| Crystal | Space group | Theory | Result |
|---|---|---|---|
| SrY4Si3O13 | P-6 | DFT (r2SCAN) | depth of the self-trapped electron's level 1.60 eV; electron self-trapping energy 0.62 eV; depth of the level of an electron self-trapped on Y 1.60 eV |
| RbTaO<sub>3</sub> | R-3 | DFT (r2SCAN) | depth of the self-trapped electron's level 1.82 eV; electron self-trapping energy 0.82 eV |